Calculated properties

| Compound | Symmetry | Theory | Remark | Magnetic moment per formula unit [μB] |
|---|---|---|---|---|
| tetragonal Fe$_{2}$Co | I4/mmm | GGA-PBEsol | - | 6.91 |
| cubic ScHfTcPt | F-43m | r²SCAN | - | 0.00 |
| Mg4GeO6 | R-3m | HSE | - | 0.00 |
| Mn3SeO6 | R3 | RPBE | another spin order may be lower | 7.0 |